First-principles data

Q: What does Pollmann-Büttner model on r²SCAN+rVV10, with the ions' screening give for SrIn2P2 [P63/mmc]?
A: The binding energy of the direct exciton with the ions' screening is 0.0041 eV and the radius of the direct exciton with the ions' screening is 109.6 Å.

Task: estimate the Pollmann-Büttner model on r²SCAN+rVV10, with the ions' screening result for KAcS2 [R-3m].
Answer: binding energy of the direct exciton with the ions' screening 0.2096 eV and radius of the direct exciton with the ions' screening 4.8 Å